stannite Cu2ZnGeS4 in I-42m by HSE06 → volume of the unit cell 301.5 Å³, number of atoms in the cell 16, volume per atom 18.84 Å³
AgZn in #166 by r2SCAN → unit cell volume (hexagonal axes) 94.88 Å³, number of formula units Z 3